Computed values

| compound | space group | theory | result |
|---|---|---|---|
| Pt₂CuAg₅ | I4/mmm | PET-OMAD-S (machine-learned potential) | unit-cell volume (16 atoms) 248.5 Å³ |
| Ga₃AlPAs₃ | Pmm2 | PET-OMat-S (machine-learned potential) | cell volume V 183.9 Å³; number of atoms in the cell 8 |
| CrRh5 | P4/mmm | PET-OMat-S (machine-learned potential) | unit cell volume 81.94 Å³; number of formula units Z 1 |
| hexagonal tungsten disilicide | P6₄22 | PET-OMat-S (machine-learned potential) | volume of the conventional unit cell (9 atoms) 122.6 Å³ |
| γ-LiV₂O₅ | - | CHGNet 0.3.0 (machine-learned potential) | unit cell volume (32 atoms) 391.3 Å³; volume per atom 12.23 Å³ |
| Zn₄SnGeSi₂O₁₂ | R3 | MACE-MPA-0 (machine-learned potential) | unit-cell volume (hexagonal axes) 615.8 Å³; number of atoms in the cell 60; volume per atom 10.26 Å³ |
| Ge₁₃Si₃ | Cm | Tersoff (force field) | unit cell volume 707.4 Å³; number of formula units Z 2 |
| SnSiC₂ | R3m | PBE | volume of the unit cell (hexagonal axes) 166.6 Å³; number of formula units Z 3 |
| PbAg₂SiSTe₃ | Cm | LDA | unit-cell volume (Z = 2) 436.4 Å³ |
| Sr₂ScCrAsO₃ | P4/nmm | r2SCAN | cell volume 266.7 Å³; number of atoms in the cell 16; volume per atom 16.67 Å³ |
| ScInS₂ | R3̄m | optB88-vdW | unit cell volume (hexagonal axes, Z = 3) 273.0 Å³; volume per atom 22.75 Å³ |
| Sn₂Nb₂O₇ | Cmc2₁ | HSE06 | unit cell volume 622.2 Å³; number of formula units Z 4; volume per atom 14.14 Å³ |